[SCAN+rVV10] CsYbS2 in P63/mmc: conventional cell volume = 218.9 Å³, number of formula units Z = 2, volume per atom = 27.36 Å³
[PET-MAD-S 1.6 (machine-learned potential)] Ge2PbS2Se in Cmc21, #36: unit cell volume (Z = 4) = 628.8 Å³
[DFT (LDA)] AgO2Rb in C2/c, #15: volume of the conventional unit cell = 324.2 Å³, number of atoms in the cell = 16
[SevenNet-l3i5 (machine-learned potential)] Mg2AlNO2 in Cmc21: unit cell volume (24 atoms) = 283.0 Å³
[DFT-PBEsol] F6SnTl2 in P-3m1, #164: conventional cell volume (Z = 1) = 151.4 Å³
[DFT-r2SCAN] Co6Ge4Pt in P3m1, #156 (remark: doubtful): volume of the unit cell = 145.3 Å³, number of atoms in the cell = 11, volume per atom = 13.21 Å³
[DFT-PBEsol] AuPbScSe3 in P21/m, #11: volume of the unit cell (12 atoms) = 276.6 Å³
[MACE-MPA-0 (machine-learned potential)] ordered Cd0.5Zn0.5O in P3m1, #156: unit cell volume (8 atoms) = 116.9 Å³, volume per atom = 14.61 Å³
[r2SCAN+U] CaF6Mn2 in Immm, #71: conventional cell volume (18 atoms) = 218.9 Å³
[r2SCAN+rVV10] Al4Se8TcZn in P-4, #81: volume of the conventional unit cell (Z = 1) = 342.7 Å³, volume per atom = 24.48 Å³
[SevenNet-l3i5 (machine-learned potential)] NbVN in P4/nmm: volume of the unit cell = 72.49 Å³, number of formula units Z = 2
[DFT-PBE] B4OsRe in P-6m2, #187: unit cell volume = 54.72 Å³, number of formula units Z = 1